Calculations on ZrTaPtZn (space group P4mm) with PBEsol yield a cell volume V (4 atoms) of 67.98 Å³.
Calculations on CoIr2 (space group C2/m) with r²SCAN yield a cell volume V (Z = 4) of 159.0 Å³.
Calculations on monoclinic AgO5PTi (space group C2/c, No. 15) with r²SCAN yield a cell volume V of 373.4 Å³ and a number of formula units Z of 4.
Calculations on tetragonal Lu2N4O3Si3 (space group P-421m, No. 113) with r²SCAN yield a cell volume V (24 atoms) of 274.2 Å³.
Calculations on tetragonal AlPd3 (space group I4/mmm, No. 139) with r²SCAN yield a cell volume V (8 atoms) of 116.8 Å³.
With PBEsol, we obtain for Ga3AlAsP2Sb (space group Pmm2) a cell volume V of 181.7 Å³ and a number of formula units Z of 1.
With BEEF-vdW, we obtain for matlockite-type BiIO a cell volume V of 163.2 Å³, a number of formula units Z of 2 and a volume per atom of 27.20 Å³.
With r²SCAN, we obtain for cubic Ca3In2O12Si3 (space group Ia-3d, No. 230) a cell volume V (160 atoms) of 1875 Å³ and a volume per atom of 11.72 Å³.
Calculations on tetragonal B2CuP5 (space group I-42m, No. 121) with r²SCAN yield a cell volume V (Z = 2) of 227.7 Å³.
Calculations on rhombohedral F2NpO2 (space group R-3m, No. 166) with rVV10 yield a cell volume V (hexagonal axes, Z = 3) of 231.0 Å³.
With r2SCANh, we obtain for rhombohedral Al13Ga2La15O48Pb2 (space group R3, No. 146) a cell volume V (hexagonal axes, Z = 3) of 2688 Å³ and a volume per atom of 11.20 Å³.
With r2SCAN+rVV10, we obtain for triclinic P4SSe (space group P-1, No. 2) a cell volume V of 276.7 Å³ and a number of formula units Z of 2.
Calculations on tetragonal CdPb3S2Te2 (space group P4/mmm, No. 123) with MACE-MPA-0 (machine-learned potential) yield a cell volume V of 242.0 Å³, a number of atoms in the cell of 8 and a volume per atom of 30.24 Å³.
Calculations on hexagonal K2O5Si2 (space group P63, No. 173) with r2SCAN+rVV10 yield a cell volume V of 298.4 Å³ and a number of formula units Z of 2.
With r²SCAN, we obtain for rhombohedral Ba2Li2O6U (space group R-3m, No. 166) a cell volume V (hexagonal axes) of 493.0 Å³, a number of formula units Z of 3 and a volume per atom of 14.94 Å³.
With MACE-MPA-0 (machine-learned potential), we obtain for rhombohedral SiTe3Zn (space group R3c, No. 161) a cell volume V (hexagonal axes, 30 atoms) of 808.7 Å³.
Calculations on orthorhombic CHf2N2V2 (space group Imm2, No. 44) with r²SCAN yield a cell volume V of 164.4 Å³ and a number of atoms in the cell of 14.
With r²SCAN, we obtain for Cu2AuO3 (space group C2) a cell volume V (Z = 2) of 132.5 Å³.
With HISS, we obtain for tetragonal Cs2F5Ni (space group P4/mmm, No. 123) a cell volume V (Z = 1) of 168.4 Å³.
Calculations on triclinic AgF6FrIn (space group P-1, No. 2) with r²SCAN yield a cell volume V (Z = 2) of 337.3 Å³ and a volume per atom of 18.74 Å³.
Calculations on tetragonal In8La2Ni (space group P4/mmm, No. 123) with r²SCAN yield a cell volume V of 274.0 Å³ and a number of formula units Z of 1.
With SevenNet-l3i5 (machine-learned potential), we obtain for CdSn4S5 (space group I4) a cell volume V (Z = 2) of 493.4 Å³.
With MACE-MPA-0 (machine-learned potential), we obtain for double perovskite CrFeLa2O6 (space group R-3, No. 148) (remark: not the ground state) a cell volume V (hexagonal axes, Z = 3) of 372.8 Å³ and a volume per atom of 12.43 Å³.
With GFN1-xTB (tight binding), we obtain for rock-salt InP (space group Fm-3m, No. 225) a cell volume V of 160.9 Å³ and a number of atoms in the cell of 8.